crystal	space group	theory	electronic specific heat coefficient Cel/T [mJ/(mol K²)]
Ti2I5Br	Amm2, #38	PBEsol+DMFT	47.304